DFT results

Formula  Space group  Theory  Result
SrSc2Si3O10  P2_1/m  r2SCAN  electron effective mass along the b axis 15 m₀; effective mass of electrons at an angle of 10° to the normal of the (100) plane 33 m₀
CaAlGeF  P4/nmm  r2SCAN  mn* parallel to the (001) plane 0.19 m₀; electron effective mass along the c axis 4.0 m₀